rhombohedral ScBiAl$_2$O$_6$ [R3]
functional: vdW-DF2
unit cell volume (hexagonal axes): 342.7 Å³
number of formula units Z: 3

Ag20Ge10OS20 [P-1]
functional: HSE
unit cell volume (Z = 1): 1155 Å³

rhombohedral BaSrIrGa [R3m]
functional: vdW-DF3-opt1
unit cell volume (hexagonal axes, 12 atoms): 397.6 Å³
volume per atom: 33.14 Å³

orthorhombic CaAlO$_2$ [Pbam]
functional: r²SCAN
unit cell volume (Z = 4): 211.0 Å³
volume per atom: 13.19 Å³